Simulation summary

| Compound | Symmetry | Case | Theory | Remark | Result | measured |
|---|---|---|---|---|---|---|
| CaGdCuSeS$_{2}$ | Cmcm | - | r²SCAN | - | total magnetic moment per atom 0.00 μB/atom | - |
| Ra3SrBi2O9 | P-3m1 | - | r²SCAN shifted to the HSE06 gap | - | calculated offset of the absorption onset above the band gap 0.43 eV; direct absorption edge (α = 10 μm⁻¹) 2.69 eV; direct absorption coefficient at 589 nm 5.0 per μm; theoretical maximum power conversion efficiency of a 0.5 μm thick solar cell from direct absorption 20.2 % | - |
| famatinite Cu$_{3}$SbS$_{4}$ | - | - | HISS | doubtful | calculated band gap 0.86 eV | band gap 0.74 eV (famatinite, 298 K) |
| Hf$_{2}$Al | I4/mmm | - | GGA-PBEsol | - | E$_{f}$ -0.25 eV per atom | - |
| Pt2CuB2 | I4/mmm | - | r²SCAN | - | average interband dielectric loss factor ε″ over the 800–2500 nm band 11 | - |
| LiPtCd$_{2}$ | Fm-3m | - | r²SCAN | - | plasma frequency 7.74 eV; root-mean-square Fermi velocity 11.3 ×10⁵ m/s; ρλ 9.59 ×10⁻¹⁶ Ω m² | - |
| CaMgNiGe2 | I-4m2 | - | r²SCAN | - | electron occupation of the 3d subshell per nickel atom 9.0; DOS-weighted average of E − E$_{F}$ over occupied Ni 3d states -1.44 eV; electron occupation of the 4s subshell per germanium atom 1.6; DOS-weighted average of E − E$_{F}$ over occupied Ge 4s states -8.73 eV; electron occupation of the 4p subshell per germanium atom 3.7; DOS-weighted average of E − E$_{F}$ over occupied Ge 4p states -2.63 eV | - |
| PtSSe | P-3m1 | two-dimensional structure, layer number N = 1 | rVV10 | - | cleaving energy 0.49 J m⁻² | - |